Computed values

Calculations on GaS on SnSe2 with r²SCAN+rVV10 with HSE06 band edges (remark: this method failed a lab check: barrier for holes) yield a hole barrier from the lower sheet into the upper of 0.324 eV.

With r²SCAN+rVV10 with HSE06 band edges, we obtain for SnSe2 on SiH (remark: unreliable, as it has next to no gap; this method failed a lab check: barrier for holes) a hole barrier from the lower sheet into the upper of 0.884 eV.